## orthorhombic LiNpSb2O8 (space group No. 65)
r2SCAN results
magnetization: 0.15 T

## tetragonal Ti2FePdPt2Al2 (space group No. 115)
r2SCAN results
density of states at the Fermi energy including spin-orbit interaction: 0.49 per eV per atom

## I4/mcm CsN3(101) on P63mc ZnO(10-10)
r²SCAN+rVV10 results
interfacial work of separation: 0.73 J m-2
shortest interfacial contact distance: 2.13 Å
interfacial dipole shift: -1.93 eV

## tetragonal Ti3Pd5 (110) (space group No. 123), Ti3Pd5 termination above Ti3Pd5
r2SCAN results
tensile surface stress τ averaged over in-plane directions: 1.3 N/m

## rhombohedral Sr2O(CN2) (space group No. 166), O antisite on the N site
DD-RSH-CAM results
(+1/-1) charge transition level above the VBM: 4.15 eV
(+1/-1) charge transition level below the CBM: 2.24 eV
(-1/-2) charge transition level above the VBM: 6.09 eV
(-1/-2) charge transition level below the CBM: 0.30 eV

## tetragonal CsNaAu (space group No. 139)
r2SCAN results
luminous transmittance T_lum for a 10 nm thin film: 81 %
spectral width of the indefinite-permittivity range: 0.14 eV
average interband contribution to Im(ε) in the 800–2500 nm range: 18

## rhombohedral InSbTe3 (space group No. 160)
r²SCAN + SOC results
remark: The undoped crystal's own electrons and holes change the coefficient by 10 μV/K or more up to 10¹⁹ per cm³ at 300 K, up to 10²⁰ at 600 K and up to 10²⁰ at 900 K, and the second set's often at heavier doping and lower temperature too. Those values, of which some even have their sign reversed, hang on the overlap, and on giving electrons and holes the same relaxation time. r2SCAN can close a real gap. HSE06 gives these bands a gap of 0.12 eV
undoped Seebeck coefficient at 300 K in the density-of-states scattering model: 34 uV/K
undoped Seebeck coefficient at 600 K in the density-of-states scattering model: 27 uV/K
undoped Seebeck coefficient at 900 K in the density-of-states scattering model: 11 uV/K

## orthorhombic Sr2BiAlSe5 (space group No. 36)
r²SCAN+rVV10 results
m_e*[100]: 0.20 m_0
electron m* (∥ c): 2.4 m_0
m_e* along b: 4.1 m_0

## rhombohedral Ba2NF (space group No. 166), under 6 GPa
r2SCAN results
remark: doubtful
mean high-frequency relative permittivity: 5.062
orientationally averaged refractive index in the long-wavelength limit: 2.250

## Al2C (space group P-3m1)
r2SCAN results
second-order elastic constant C11: 365 GPa
second-order elastic constant C12: 58.9 GPa
second-order elastic constant C13: 40.7 GPa
second-order elastic constant C33: 234 GPa
second-order elastic constant C44: 67.1 GPa
second-order elastic constant C14: 27.3 GPa

## GaBr3 (space group P21/c)
r²SCAN+rVV10 results
ratio of bulk to shear moduli (K/G): 1.51
longitudinal sound velocity: 2.13 km/s
S-wave velocity V_S: 1.26 km/s
Debye velocity: 1.40 km/s
characteristic Debye temperature Θ: 132 K
minimal lattice thermal conductivity (k_min): 0.26 W/m-K

## monoclinic LaGaTiO5 (100) (space group No. 15), O termination above O and LaGaTiO
r2SCAN results
specific surface energy: 0.69 J m-2

## SrLaMgTaO6 (space group Pc), Sr vacancy
HSE06 results
(+2/+1) charge transition level above the VBM: 1.04 eV
(+2/+1) charge transition level below the CBM: 4.76 eV
(-1/-2) charge transition level above the VBM: 1.13 eV
(-1/-2) charge transition level below the CBM: 4.67 eV

## monoclinic Na2PdS8O26 (space group No. 14)
r2SCAN results
number of 4d electrons per palladium atom in filled states: 8.5
barycentre of the filled part of the Pd 4d band referenced to the valence band edge E_v: -1.17 eV
number of 3p electrons per sulfur atom in filled states: 1.2
barycentre of the filled part of the S 3p band referenced to the valence band edge E_v: -6.85 eV
number of 2p electrons per oxygen atom in filled states: 4.6
barycentre of the filled part of the O 2p band referenced to the valence band edge E_v: -4.00 eV

## trigonal CsCaNpCl6 (space group No. 163)
r²SCAN+U results
width of the fully spin-polarized energy window below the VBM: 2.32 eV
onset of opposite-spin states above the bottom of the conduction band: 0.84 eV

## NaLi8NSe3 (space group Pm-3m)
r2SCAN results
electric field gradient V_zz at Se: -3.60 ×10²¹ V/m²
η_Q(Se): 0.00

## monoclinic YWN3 (space group No. 15), W-site vacancy
HSE06 results
remark: further charges may be stable
(-1/-2) charge transition level above the VBM: 2.94 eV
(-1/-2) charge transition level below the CBM: 0.44 eV

## Ti2Ta4Si3C3 (space group C2/c)
r2SCAN results
number of 2p electrons per carbon atom in filled states: 3.3
occupied C 2p band centre relative to E_F: -4.73 eV

## monoclinic Ba3Ga2Sb4 (space group No. 12)
r²SCAN+rVV10 results
bulk modulus B_0: 35 GPa

## tetragonal Ba5Mg (space group No. 123)
r2SCAN results
magnetization: 0.001 T
spin polarization at the Fermi level: -29 %

## monoclinic Pd2InF7 (space group No. 14)
r2SCAN results
magnetic moment per atom: 0.00 Bohr magnetons per atom

## orthorhombic Y3AsSe2 (space group No. 71)
HSE06 results
computed E_gap: 0.00 eV

## CuHg2AlS4 (space group I-4)
evGW@r²SCAN results
computed E_gap: 0.74 eV

## monoclinic BaHfGeO5 (space group No. 15)
r2SCAN results
band center of the strongest IR absorption: 542 cm^-1
infrared intensity I_IR of the strongest IR-active phonon: 1488 km/mol
IR intensity summed over all modes: 7217 km/mol
highest polar LO phonon frequency: 790 cm^-1